formula	space group	functional	remark	result
AgBS₂	R3m, no. 160	PET-OMat-S (machine-learned potential)	-	volume of the unit cell (hexagonal axes, 12 atoms) 199.5 Å³
SiB₆O₁₁	C2, no. 5	DFT (r2SCAN)	-	volume of the unit cell (36 atoms) 810.4 Å³; volume per atom 22.51 Å³
Sc₃Te₄	C2/m, no. 12	DFT (r2SCAN)	-	volume of the unit cell 407.1 Å³; number of formula units Z 2
Ta4NbTe4	I4/m	DFT (r2SCAN)	doubtful: it relaxed to a cell whose proportions differ from the given one's by over 8%	volume of the unit cell (18 atoms) 426.2 Å³
La₄AsO₂	R3̄m, no. 166	r2SCAN+rVV10	-	volume of the unit cell (hexagonal axes, Z = 3) 578.1 Å³
Mn2AlGe	I4mm	DFT (r2SCAN)	-	volume of the unit cell 124.3 Å³; number of atoms in the cell 8; volume per atom 15.54 Å³
IrSiSe₃	P3̄1m, no. 162	r2SCAN+rVV10	-	volume of the unit cell (Z = 2) 220.3 Å³; volume per atom 22.03 Å³
tetragonal SrCuO₂	-	DFT (PBEsol)	-	volume of the unit cell 52.02 Å³; number of atoms in the cell 4